Simulation summary

With DFT (r2SCAN), we obtain for a (100)-oriented CaBi₄O₉ surface (space group Cmc2₁, no. 36) a surface energy of 0.82 J/m^2.

Calculations on NaCaGeO₃(OH) (space group P2₁, no. 4) with DFT (r2SCAN) yield a compression modulus of 82 GPa.